Computed values

Within DFT (PBE), rhombohedral Pb2Si3C3Sn2 in R3m is found to have a unit cell volume (hexagonal axes) of 601.9 Å³, a number of atoms in the cell of 30 and a volume per atom of 20.06 Å³.

Within hybrid DFT (HSE06), cubic Cr7Sn in Pm-3 is found to have a unit-cell volume (8 atoms) of 99.58 Å³.

PdCuSn4 in P4/mmm was studied in PET-OMat-S (machine-learned potential), where its cell volume (Z = 1) equals 138.9 Å³.

Within optB88-vdW, trigonal TiNbCN in P-3m1 is found to have a volume of the conventional unit cell (8 atoms) of 86.60 Å³.